First-principles data

Compound, Space group, Functional, Remark, Magnetic moment per formula unit [μB]
IrNi5, #189, HSE06, -, 4.94
Sc2Si2N4Se, Pbca, r2SCAN+rVV10, -, 0.00
LiCoPaO4, Imma, r2SCAN+U, -, 0.00
NiFBr, #11, HISS, another spin order may be lower, 2.00
YCoRuGa2, I-4m2, r2SCAN, -, 0.07
SrMn2Sb2, P-3m1, MS0, not the ground state; doubtful: it relaxed to a cell whose proportions differ from the given one's by over 8%, 9.84
Rb2WSe4, Pnma, HSEsol, -, 0.00
Sr(VO)2(PO4)2, #43, r2SCAN+U, -, 2.00
Ni3CoO6, #2, r2SCAN, -, 3.0
NpZn3, #221, LDA, not the ground state, 0.00
Ca2Fe2GeO7, #113, r2SCAN, -, 0.00
RbLiBeCl4, #23, PBE, -, 0.00